First-principles data

## LuPdGe in P63mc
r²SCAN results
remark: doubtful: it includes the strain energy of another functional's geometry
enthalpy of formation: -0.95 eV per atom